CoPd2Pt8 [C2/m]; r2SCAN + spin-orbit coupling; magnetocrystalline anisotropy field μ₀H_A 6.3 T; magnetic hardness parameter 3.07; BH_max limit 22 kJ/m³; spin magnetization 0.33 T